## LiMgAuIn (F-43m), wavelength: 633, thickness: 10
PBEsol results
a* (+ red, − green): -12
b* (yellowness/blueness): -13
chroma in the L*a*b* color space: 18
solar absorptance of a flat surface: 33 %
visible light transmittance of a film 10 nm thick: 28 %
bandwidth of hyperbolic dispersion: 0.00 eV

## Zn8BN (P3m1), wavelength: 532, thickness: 10
PBEsol results
a* (+ red, − green): -2
b* (yellowness/blueness): -6
chroma in the L*a*b* color space: 6
solar absorptance of a flat surface: 27 %
visible light transmittance of a film 10 nm thick: 6 %
bandwidth of hyperbolic dispersion: 0.62 eV

## LiBiSb2 (P-3m1), wavelength: 350, thickness: 10
PBEsol results
a* (+ red, − green): 0.00
b* (yellowness/blueness): 1
chroma in the L*a*b* color space: 1
solar absorptance of a flat surface: 5 %
visible light transmittance of a film 10 nm thick: 33 %
bandwidth of hyperbolic dispersion: 0.00 eV

## Sr3MnN3 (P63/m), wavelength: 800, thickness: 10
r²SCAN results
a* (+ red, − green): -1
b* (yellowness/blueness): -1
chroma in the L*a*b* color space: 1
solar absorptance of a flat surface: 74 %
visible light transmittance of a film 10 nm thick: 62 %
bandwidth of hyperbolic dispersion: 0.59 eV

## Li5Mg3Pd5Ge5 (R3m), wavelength: 532, thickness: 10
PBEsol results
a* (+ red, − green): -3
b* (yellowness/blueness): 65
chroma in the L*a*b* color space: 65
solar absorptance of a flat surface: 24 %
visible light transmittance of a film 10 nm thick: 73 %
bandwidth of hyperbolic dispersion: 0.00 eV